Co$_2$ZrIn (Fm$\bar{3}$m, #225); r2SCAN + SOC; orbital moment of Co for c-axis magnetisation: 0.053 μB; orbital magnetic moment of cobalt with spins along the a axis: 0.058 μB
VCoNi (Cmcm, #63); r2SCAN + SOC; orbital magnetic moment of vanadium with spins along the a axis: 0.002 μB; orbital magnetic moment of cobalt with spins along the a axis: 0.045 μB; orbital magnetic moment of nickel with spins along the a axis: 0.003 μB; orbital moment of V for c-axis magnetisation: 0.004 μB; orbital moment of Co for c-axis magnetisation: 0.044 μB; orbital moment of Ni for c-axis magnetisation: 0.008 μB
LuCrO$_4$ (I4$_1$22, #98); r2SCAN + SOC; orbital moment of Cr for c-axis magnetisation: -0.012 μB; orbital magnetic moment of chromium with spins along the a axis: -0.017 μB
GaTiV$_3$Se$_8$ (R3m, #160); r2SCAN + SOC; orbital moment of Ti for c-axis magnetisation: -0.005 μB; orbital moment of V for c-axis magnetisation: -0.021 μB; orbital magnetic moment of titanium with spins along the a axis: -0.004 μB; orbital magnetic moment of vanadium with spins along the a axis: -0.014 μB
L10 CrPt (P4/mmm, #123); r2SCAN + SOC; orbital moment of Cr for c-axis magnetisation: 0.019 μB; orbital magnetic moment of chromium with spins along the a axis: 0.049 μB
NaLaEuF$_6$ (P3, #143); r2SCAN + SOC; orbital moment of La for c-axis magnetisation: -0.003 μB; orbital magnetic moment of lanthanum with spins along the a axis: -0.006 μB
V$_2$CrRh$_9$ (P4/mmm, #123); r2SCAN + SOC; orbital moment of V for c-axis magnetisation: -0.005 μB; orbital magnetic moment of vanadium with spins along the a axis: -0.007 μB
FeNi$_6$Pt (P$\bar{6}$m2, #187); r2SCAN + SOC; orbital magnetic moment of iron with spins along the a axis: 0.050 μB; orbital magnetic moment of platinum with spins along the a axis: 0.124 μB
Fe$_6$CoRh (P4/mmm, #123); r2SCAN + SOC; orbital moment of Co for c-axis magnetisation: 0.069 μB; orbital magnetic moment of cobalt with spins along the a axis: 0.069 μB
Ba$_2$CrF$_6$ (Cmce, #64); r2SCAN + SOC; orbital moment of Cr for c-axis magnetisation: -0.028 μB; Cr orbital magnetic moment (spin quantization axis along b): -0.015 μB
NiMn2Te4 (Fd-3m); r2SCAN + SOC; orbital magnetic moment of nickel with spins along the a axis: 0.083 μB; orbital magnetic moment of manganese with spins along the a axis: 0.040 μB; orbital magnetic moment of tellurium with spins along the a axis: 0.012 μB
CrPO4 (Pnma); r2SCAN + SOC; orbital moment of Cr for c-axis magnetisation: -0.028 μB; orbital magnetic moment of chromium with spins along the a axis: -0.029 μB
Nb$_3$Mn$_3$Ge$_2$Si (P$\bar{6}$2m, #189); r2SCAN + SOC; Nb orbital magnetic moment (spin quantization axis along b): 0.000 μB; m$_{orb}$(Nb) for M ∥ [210]: -0.005 μB
ZrCo$_4$Pt (F$\bar{4}$3m, #216); r2SCAN + SOC; orbital magnetic moment of zirconium with spins along the a axis: -0.009 μB; orbital magnetic moment of cobalt with spins along the a axis: 0.055 μB; orbital magnetic moment of platinum with spins along the a axis: 0.103 μB
ZrMoCr (Imma, #74); r2SCAN + SOC; Cr orbital magnetic moment (spin quantization axis along b): -0.033 μB; orbital moment of Cr for c-axis magnetisation: -0.030 μB
BaCoPdSb$_2$ (P4/nmm, #129); r2SCAN + SOC; orbital magnetic moment of cobalt with spins along the a axis: 0.098 μB
BaFeGa3 (Pm-3m); r2SCAN + SOC; orbital magnetic moment of iron with spins along the a axis: 0.044 μB
Ag1 Ca2 Fe1 N1 (P4/mmm, No. 123); r2SCAN + SOC; orbital moment of Fe for c-axis magnetisation: 0.066 μB
BaMoCoP2 (I-4m2); r2SCAN + SOC; m$_{orb}$(Co) for M ∥ [110]: 0.078 μB; m$_{orb}$(Co) for M ∥ [1 $\bar{1}$ 0]: 0.077 μB
CrMnIrAl (F$\bar{4}$3m, #216); r2SCAN + SOC; orbital magnetic moment of chromium with spins along the a axis: 0.018 μB; orbital magnetic moment of manganese with spins along the a axis: 0.030 μB; orbital magnetic moment of iridium with spins along the a axis: -0.006 μB
VCoAs (Pnma, #62); r2SCAN + SOC; orbital moment of V for c-axis magnetisation: -0.007 μB; orbital moment of Co for c-axis magnetisation: 0.017 μB; V orbital magnetic moment (spin quantization axis along b): -0.007 μB; Co orbital magnetic moment (spin quantization axis along b): 0.013 μB
TaNiVS$_4$ (Imma, #74); r2SCAN + SOC; Ni orbital magnetic moment (spin quantization axis along b): 0.072 μB; V orbital magnetic moment (spin quantization axis along b): -0.009 μB; orbital magnetic moment of nickel with spins along the a axis: 0.044 μB; orbital magnetic moment of tantalum with spins along the a axis: -0.017 μB; orbital magnetic moment of vanadium with spins along the a axis: -0.016 μB
Zr$_2$Fe$_5$B$_4$ (Fmmm, #69); r2SCAN + SOC; orbital moment of Zr for c-axis magnetisation: -0.002 μB
NiPtCu (Imm2); r2SCAN + SOC; orbital moment of Pt for c-axis magnetisation: 0.050 μB